crystal & space group & functional & unit cell volume [Å³] & number of formula units Z & volume per atom [Å³] \\
\hline
Au$_3$VTe$_4$ & P$\bar{4}$3m, no. 215 & GGA-PBEsol & 237.4 & 1 & 29.67 \\